With r2SCAN, we obtain for AgBC4N4 (P-43m) (remark: signs depend on the cell's orientation) a piezoelectric stress coefficient e<sub>14</sub> of 0.04 C m⁻². With r2SCAN, we obtain for K<sub>3</sub>Ta<sub>3</sub>O<sub>6</sub>(BO<sub>3</sub>)<sub>2</sub> (P-62m) (remark: signs depend on the cell's orientation) a piezoelectric stress coefficient e<sub>11</sub> of -0.36 C m⁻². Calculations on Sr<sub>3</sub>La(CN<sub>2</sub>)<sub>2</sub>F<sub>5</sub> (Cm) with r2SCAN (remark: signs depend on the cell's orientation) yield a piezoelectric stress coefficient e<sub>11</sub> of -0.20 C m⁻², a piezoelectric stress coefficient e<sub>12</sub> of -0.43 C m⁻², a piezoelectric stress coefficient e<sub>13</sub> of 0.04 C m⁻², a piezoelectric stress coefficient e<sub>15</sub> of 0.16 C m⁻², a piezoelectric stress coefficient e<sub>24</sub> of 0.02 C m⁻² and a piezoelectric stress coefficient e<sub>26</sub> of -0.45 C m⁻².